Calculated properties

hexagonal AlB2 (space group P6/mmm, No. 191) by r2SCAN meta-GGA => volume of the conventional unit cell (3 atoms) 25.38 Å³, volume per atom 8.460 Å³
monoclinic C12H14Cr2N2O7 (space group P21, No. 4) by r2SCAN+rVV10 => volume of the conventional unit cell 725.2 Å³, number of atoms in the cell 74, volume per atom 9.800 Å³
Ta2Ge (space group I4/mcm) by r2SCAN+SOC => volume of the conventional unit cell 200.7 Å³, number of atoms in the cell 12
rhombohedral Cu5Pb (space group R32, No. 155) by SevenNet-0 (machine-learned potential) => volume of the conventional unit cell (hexagonal axes, Z = 3) 261.4 Å³
tetragonal Ta5NbSi4 (space group P4/m, No. 83) by HSE06 hybrid DFT => volume of the conventional unit cell 156.2 Å³, number of atoms in the cell 10
ScTaP2Cl2 (space group P-6m2) by rev-vdW-DF2 => volume of the conventional unit cell 115.2 Å³, number of formula units Z 1
orthorhombic Ti3C (space group Cmcm, No. 63) by DFT (PBEsol) => volume of the conventional unit cell (16 atoms) 207.9 Å³
tetragonal Li2CaEu2F8 (space group I4/mmm, No. 139) by r2SCAN meta-GGA => volume of the conventional unit cell (Z = 2) 328.6 Å³, volume per atom 12.64 Å³
monoclinic SiO2 (space group C2, No. 5) by DFT (PBEsol) => volume of the conventional unit cell 417.1 Å³, number of atoms in the cell 24, volume per atom 17.38 Å³
orthorhombic Pb2SiC (space group Pmm2, No. 25) by rev-vdW-DF2 => volume of the conventional unit cell (Z = 1) 93.82 Å³
cubic BaSrCoNiO6 (space group F-43m, No. 216) by PET-OMat-S (machine-learned potential) => volume of the conventional unit cell (40 atoms) 491.2 Å³
triclinic Na2ZnSnO4 (space group P-1, No. 2) by DFT (PBEsol) => volume of the conventional unit cell (24 atoms) 275.9 Å³, volume per atom 11.50 Å³
trigonal KLiTcCl6 (space group P-31c, No. 163) by r2SCAN+rVV10 => volume of the conventional unit cell 472.3 Å³, number of atoms in the cell 18
rhombohedral Sc4InN5 (space group R-3m, No. 166) by DFT (PBEsol) => volume of the conventional unit cell (hexagonal axes) 344.1 Å³, number of formula units Z 3, volume per atom 11.47 Å³
monoclinic Na5InO4 (space group P2/m, No. 10) by r2SCAN+rVV10 => volume of the conventional unit cell (Z = 1) 127.2 Å³
Hf5Ru6Sn (space group Immm) by r2SCAN meta-GGA => volume of the conventional unit cell 402.5 Å³, number of atoms in the cell 24
monoclinic AgCrP2S6 (space group P2/c, No. 13) by rev-vdW-DF2 (remark: not the ground state) => volume of the conventional unit cell (20 atoms) 402.4 Å³
orthorhombic VFe2PdPt5 (space group Fmm2, No. 42) by DFT (PBEsol) (remark: doubtful) => volume of the conventional unit cell 501.2 Å³, number of atoms in the cell 36
monoclinic MnCrB8 (space group P2/m, No. 10) by PET-OMat-S (machine-learned potential) => volume of the conventional unit cell 72.63 Å³, number of atoms in the cell 10
orthorhombic Ca2SnO4 (space group Fddd, No. 70) by SG4 => volume of the conventional unit cell 851.9 Å³, number of atoms in the cell 56
orthorhombic Hg3CdS2Se2 (space group Cmm2, No. 35) by r2SCAN meta-GGA => volume of the conventional unit cell 441.3 Å³, number of atoms in the cell 16
orthorhombic CrC6O6 (space group Pnma, No. 62) by PBE+U => volume of the conventional unit cell 1030 Å³, number of atoms in the cell 52
cubic TiCoBi (space group F-43m, No. 216) by SCAN => volume of the conventional unit cell (12 atoms) 210.2 Å³
ZnSiN2 (space group P-6m2) by vdW-DF-cx => volume of the conventional unit cell (Z = 1) 46.14 Å³
Ti5Cr (space group Cmmm) by r2SCAN meta-GGA => volume of the conventional unit cell (Z = 2) 194.5 Å³, volume per atom 16.21 Å³
tetragonal MgHfZn (space group I4mm, No. 107) by r2SCAN+rVV10 => volume of the conventional unit cell (Z = 2) 111.9 Å³
C5H3Br2HgI2N (space group C2/c) by r2SCAN+rVV10 => volume of the conventional unit cell 2228 Å³, number of atoms in the cell 112
trigonal Mo5Os4Ir15 (space group P-3m1, No. 164) by r2SCAN meta-GGA => volume of the conventional unit cell 687.4 Å³, number of formula units Z 2
monoclinic AlScN2 (space group C2/m, No. 12) by SevenNet-l3i5 (machine-learned potential) => volume of the conventional unit cell (24 atoms) 243.6 Å³
hexagonal HfTiPd4Al2 (space group P-6m2, No. 187) by r2SCAN meta-GGA => volume of the conventional unit cell 130.4 Å³, number of atoms in the cell 8, volume per atom 16.30 Å³
monoclinic AlGa3O6 (space group Cm, No. 8) by PET-OMAD-S (machine-learned potential) => volume of the conventional unit cell 204.6 Å³, number of atoms in the cell 20, volume per atom 10.23 Å³
tetragonal NbCu3 (space group P4/nmm, No. 129) by PET-OMat-S (machine-learned potential) => volume of the conventional unit cell 108.3 Å³, number of formula units Z 2